1. SnGe3 (space group Pmm2, orthorhombic), (1 1 0)-oriented surface, d_slab = 7.1 Å, hydrogen termination: r2SCAN distance between the film's outermost nuclei other than H 5.842 Å, shortest distance between two atoms other than H 2.432 Å